First-principles data

DFT-PBEsol run on Ta3Pt (space group Pm-3n) finished: cell volume = 135.4 Å³, number of atoms in the cell = 8
DFT-r2SCAN run on PrFe2Si2 (space group I4/mmm) finished: cell volume = 167.6 Å³, number of formula units Z = 2
DFT-r2SCAN run on BeThF₆ (space group Fm3̄m) finished: cell volume (32 atoms) = 506.6 Å³
DFT-PBEsol run on Cd₄MgSe₂Te₃ (space group R3m) finished: cell volume (hexagonal axes) = 942.9 Å³, number of formula units Z = 3
DFT-PBE run on rock-salt barium monoxide (space group Fm3̄m) finished: cell volume (Z = 4) = 175.7 Å³, volume per atom = 21.96 Å³
DFT-r2SCAN run on Pb₂GeSi₇ (space group Imm2) finished: cell volume = 473.8 Å³, number of formula units Z = 2
rMS-RPBEl run on TiNbSnC (space group P6̄m2) finished: cell volume = 122.1 Å³, number of formula units Z = 2, volume per atom = 15.26 Å³
MS2 run on CsCl-type LaHg (space group Pm3̄m) finished: cell volume = 57.95 Å³, number of formula units Z = 1, volume per atom = 28.97 Å³
DFT-r2SCAN run on Nb6AlPb (space group P4/nmm) finished: cell volume = 307.2 Å³, number of atoms in the cell = 16
DFT-PBEsol run on SrPdO₃ (space group C2/m) finished: cell volume = 266.7 Å³, number of formula units Z = 4
DFT-r2SCAN run on Mg7Si8O22(O2) (space group C2/m) finished: cell volume = 902.5 Å³, number of atoms in the cell = 78, volume per atom = 11.57 Å³
EAM (force field) run on Co₂Pt₂CuAl (space group P4mm) (remark: doubtful: it relaxed to a cell whose proportions differ from the given one's by over 8%) finished: cell volume = 79.49 Å³, number of formula units Z = 1
DFT-PBEsol run on MgCd₂Te₂S (space group Imm2) (remark: doubtful: it relaxed to a cell whose proportions differ from the given one's by over 8%) finished: cell volume (Z = 2) = 361.1 Å³
DFT-PBEsol run on NbIrCo2 (space group Amm2) finished: cell volume (Z = 4) = 203.8 Å³
DFT-PBE run on SnSi₄Ge₅ (space group I4̄m2) finished: cell volume = 466.7 Å³, number of formula units Z = 2, volume per atom = 23.33 Å³
MACE-MPA-0 (machine-learned potential) run on WMo₅C₆ (space group Amm2) finished: cell volume = 246.8 Å³, number of formula units Z = 2, volume per atom = 10.28 Å³
DFT-PBE run on Pt₂Au₂CdGe (space group P6̄m2) finished: cell volume = 104.3 Å³, number of formula units Z = 1, volume per atom = 17.39 Å³
DFT-PBEsol run on α-lithium gallium oxide finished: cell volume (hexagonal axes, 12 atoms) = 108.1 Å³
DFT-HSE06 run on Zn₁₁Ga₆Ti₆O₃₂ (space group R3̄m) finished: cell volume (hexagonal axes, Z = 3) = 1774 Å³
PET-OMat-S (machine-learned potential) run on RuBiFe₂O₆ (space group R3) (remark: not the ground state) finished: cell volume (hexagonal axes) = 369.0 Å³, number of formula units Z = 3
HSE12s run on Fe₄CoNi (space group P2/m) (remark: doubtful) finished: cell volume = 75.02 Å³, number of formula units Z = 1
DFT-r2SCAN run on VReCo2Si2 (space group Imm2) finished: cell volume = 137.5 Å³, number of formula units Z = 2
DFT-PBEsol run on Zr8Pt2AgAu (space group I4/mmm) finished: cell volume = 480.1 Å³, number of formula units Z = 2
rVV10 run on CO2 (space group Pnma) finished: cell volume = 168.5 Å³, number of atoms in the cell = 12